Computed values

Task: estimate the r2SCAN+rVV10 result for a two-layer TaNi₂S₂ slab.
Answer: kn 75.1 GPa/nm, tangential stiffness 18.0 GPa/nm and vertical gap between the layers' outermost atomic centres 2.768 Å

Task: estimate the r2SCAN+rVV10 result for a two-layer BaSbSe₂F slab (remark: this method failed a lab check: normal stiffness).
Answer: kn 37.9 GPa/nm

Q: What does r2SCAN+rVV10 give for a two-layer ZrTiTe₄ slab?
A: The kn is 57.0 GPa/nm, the tangential stiffness is 22.4 GPa/nm and the vertical gap between the layers' outermost atomic centres is 3.170 Å.

Task: estimate the r2SCAN+rVV10 result for a two-layer LiOH slab (remark: this method failed a lab check: normal stiffness).
Answer: kn 62.7 GPa/nm

Task: estimate the r2SCAN+rVV10 result for a two-layer CuAlP₂Se₆ slab.
Answer: kn 54.7 GPa/nm, tangential stiffness 13.6 GPa/nm and vertical gap between the layers' outermost atomic centres 3.335 Å